Calculated properties

Y4CoPd3 (space group Pmm2) | r2SCAN | Vzz(Co) 3.28 ×10²¹ V/m² | Co quadrupolar asymmetry parameter ηQ 0.11 | size of the Co NMR quadrupolar coupling CQ 33.3 MHz | frequency of the uppermost Co NQR line 7.13 MHz
AuIn4 (space group Ccce) | r2SCAN | Vzz(In) 6.30 ×10²¹ V/m² | In quadrupolar asymmetry parameter ηQ 0.67 | size of the In NMR quadrupolar coupling CQ 118 MHz | frequency of the uppermost In NQR line 18.8 MHz
Y3AgAl3Sn2 (space group P-62m) | r2SCAN | Vzz(Y) 1.56 ×10²¹ V/m² | Y quadrupolar asymmetry parameter ηQ 0.92 | Vzz(Ag) -4.55 ×10²¹ V/m² | Ag quadrupolar asymmetry parameter ηQ 0.00 | Vzz(Al) 0.98 ×10²¹ V/m² | Al quadrupolar asymmetry parameter ηQ 0.79
LiSn(NH2)3 (space group P2_1/c) | r2SCAN+rVV10 | Vzz(Li) 0.21 ×10²¹ V/m² | Li quadrupolar asymmetry parameter ηQ 0.68 | size of the Li NMR quadrupolar coupling CQ 0.199 MHz | frequency of the uppermost Li NQR line 0.107 MHz | Vzz(Sn) -30.0 ×10²¹ V/m² | Sn quadrupolar asymmetry parameter ηQ 0.09
Ba2PdZn6Ga (space group R-3m) | r2SCAN | Vzz(Ba) -8.83 ×10²¹ V/m² | Ba quadrupolar asymmetry parameter ηQ 0.00 | size of the Ba NMR quadrupolar coupling CQ 50.4 MHz | frequency of the uppermost Ba NQR line 25.2 MHz | Vzz(Pd) 1.57 ×10²¹ V/m² | Pd quadrupolar asymmetry parameter ηQ 0.00
SrMgAu2In (space group I-4m2) | r2SCAN | Vzz(Sr) 4.45 ×10²¹ V/m² | Sr quadrupolar asymmetry parameter ηQ 0.00 | size of the Sr NMR quadrupolar coupling CQ 32.8 MHz | frequency of the uppermost Sr NQR line 5.47 MHz | Vzz(Mg) 0.05 ×10²¹ V/m² | Mg quadrupolar asymmetry parameter ηQ 0.00
C7H10FN3O3S (space group P-1) | r2SCAN+rVV10 | Vzz(S) -1.32 ×10²¹ V/m² | S quadrupolar asymmetry parameter ηQ 0.36 | size of the S NMR quadrupolar coupling CQ 2.22 MHz | frequency of the uppermost S NQR line 1.13 MHz | Vzz(F) 27.5 ×10²¹ V/m² | F quadrupolar asymmetry parameter ηQ 0.18
BaPd2InGa (space group P4/nmm) | r2SCAN | Vzz(Ba) 1.25 ×10²¹ V/m² | Ba quadrupolar asymmetry parameter ηQ 0.00 | size of the Ba NMR quadrupolar coupling CQ 7.13 MHz | frequency of the uppermost Ba NQR line 3.57 MHz | Vzz(In) -2.34 ×10²¹ V/m² | In quadrupolar asymmetry parameter ηQ 0.00
WMo3Cr4 (space group Pmmm) | r2SCAN | Vzz(W) -1.39 ×10²¹ V/m² | W quadrupolar asymmetry parameter ηQ 0.38
UMoB4 (space group Cmmm) | r2SCAN | Vzz(Mo) 2.61 ×10²¹ V/m² | Mo quadrupolar asymmetry parameter ηQ 0.76 | size of the Mo NMR quadrupolar coupling CQ 1.39 MHz | frequency of the uppermost Mo NQR line 0.383 MHz
Ba3AgSbO6 (space group R-3c) | r2SCAN | Vzz(Ag) -9.28 ×10²¹ V/m² | Ag quadrupolar asymmetry parameter ηQ 0.00 | Vzz(Ba) -11.5 ×10²¹ V/m² | Ba quadrupolar asymmetry parameter ηQ 0.49 | size of the Ba NMR quadrupolar coupling CQ 65.9 MHz | frequency of the uppermost Ba NQR line 34.2 MHz
YMnCrO6 (space group P-31c) | r2SCAN+U | Vzz(Y) -3.06 ×10²¹ V/m² | Y quadrupolar asymmetry parameter ηQ 0.00 | Vzz(Mn) 0.42 ×10²¹ V/m² | Mn quadrupolar asymmetry parameter ηQ 0.00 | size of the Mn NMR quadrupolar coupling CQ 3.36 MHz | frequency of the uppermost Mn NQR line 1.01 MHz